DFT results

Pd7InGa2 in I4/mmm / r2SCAN / nearest neighbours (Pd–Ga) 2.50 Å / nearest neighbours (Pd–In) 2.82 Å / nearest neighbours (Pd–Pd) 2.82 Å
FeCu2Zn8 in C2/m / r2SCAN / nearest neighbours (Cu–Zn) 2.57 Å / nearest neighbours (Zn–Zn) 2.60 Å / nearest neighbours (Fe–Zn) 2.63 Å
Sm2Co3Ge5 in Ibam / r2SCAN / nearest neighbours (Co–Ge) 2.31 Å / nearest neighbours (Sm–Ge) 2.89 Å
CaBiCr2O8 in I-4m2 / r2SCAN / nearest neighbours (Cr–O) 1.67 Å / nearest neighbours (Bi–O) 2.38 Å / nearest neighbours (Ca–O) 2.39 Å
Sr3NiGa10 in Pmmm / r2SCAN / nearest neighbours (Ga–Ga) 2.48 Å / nearest neighbours (Ni–Ga) 2.51 Å / nearest neighbours (Sr–Ga) 3.28 Å
KSeO2F in P21/m / r2SCAN / nearest neighbours (Se–O) 1.64 Å / nearest neighbours (Se–F) 1.90 Å / nearest neighbours (K–O) 2.82 Å
Zn5Ga7 in C2/m / r2SCAN / nearest neighbours (Zn–Ga) 2.65 Å
Ba3Al2Ge4 in C2/m / r2SCAN / nearest neighbours (Al–Ge) 2.55 Å / nearest neighbours (Ge–Ge) 2.67 Å / nearest neighbours (Ba–Ge) 3.23 Å